First-principles data

When gallium orthoarsenate [Imma] (spin-unpolarized) is calculated with r2SCAN+U, the formation energy per atom is -1.65 eV per atom. As measured, GaAsO4 (P3121) has a formation enthalpy of -240.6 kcal/mol (298 K).